orthorhombic BaSi6N8 (Imm2), conduction electrons by HSE06 + SOC => peak thermoelectric power factor per relaxation time at 300 K 7.8 ×10¹⁰ W/(m K² s), peak thermoelectric power factor per relaxation time at 600 K 17 ×10¹⁰ W/(m K² s), peak thermoelectric power factor per relaxation time at 900 K 24 ×10¹⁰ W/(m K² s)
cubic Mo2Mn21C6 (Fm-3m) by r2SCAN => d(log moment)/d(log volume) 2.03, hydrostatic bulk modulus 151 GPa